tetragonal Sr4Rh2Au2CN in I4/mmm by HSE06 hybrid DFT -> unit-cell volume (20 atoms) 449.7 Å³
tetragonal CaYSbS in P4/mmm by SevenNet-0 (machine-learned potential) -> unit cell volume (Z = 1) 110.3 Å³, volume per atom 27.57 Å³
Sr2MnO2Cl2 in I4/mmm by DFT (PBEsol) -> cell volume V (Z = 2) 245.8 Å³, volume per atom 17.56 Å³
trigonal Pb2HgS2Se in P-3m1 by optB88-vdW -> volume of the unit cell (Z = 1) 155.7 Å³
cubic Ag2VNbO6 in Fm-3m by rSCAN -> unit cell volume 463.9 Å³, number of formula units Z 4
Ti2TaC2Si in P63mc by PET-MAD-S 1.6 (machine-learned potential) -> cell volume V 147.7 Å³, number of formula units Z 2
rock-salt indium(III) nitride by DFT (PBE) -> unit-cell volume 103.6 Å³, number of formula units Z 4
Hf3TaS2Se4Te2 in P3m1 by r2SCAN+D3(BJ) -> conventional cell volume 595.1 Å³, number of atoms in the cell 24, volume per atom 24.79 Å³